Calculated properties

cubic Sc2Pt2O7 (#227); DFT-HSE06; calculated min. direct gap 4.06 eV; calculated energy gap including spin-orbit interaction 3.49 eV